{"compound": "GeO4Zr", "space_group": "I41/a", "system": "biaxially strained by -0.8% in the (100) plane", "method": "DFT (r2SCAN)", "theoretical smallest direct gap [eV]": 4.731}
{"compound": "CrIr3Ru2", "space_group": "Amm2", "method": "rSCAN", "density of states within about 0.2 eV of the Fermi level [states/eV per atom]": 0.751}
{"compound": "BLaPd6", "space_group": "R-3m", "method": "DFT (r2SCAN)", "nearest neighbours (Pd–B) [Å]": 2.06, "nearest neighbours (La–Pd) [Å]": 3.12}
{"compound": "Nb2Pd3Pt4", "space_group": "C2/m", "method": "DFT (r2SCAN)", "states at Fermi level with spin-orbit coupling [per eV per atom]": 0.56}